First-principles data

anisotropic Eliashberg theory in PBEsol gives ordered Zr₄.₅Ti₀.₅In [P4/mmm] a superconducting temperature by anisotropic Eliashberg theory of 4.1 K.